compound  space group  functional  result
Sr<sub>2</sub>CdPBi  P4/mmm, #123  PET-MAD-S 1.6 (machine-learned potential)  volume of the conventional unit cell (Z = 1) 166.8 Å³
Fe<sub>3</sub>AlSi<sub>2</sub>  P4/mmm, #123  r²SCAN  conventional cell volume (6 atoms) 63.24 Å³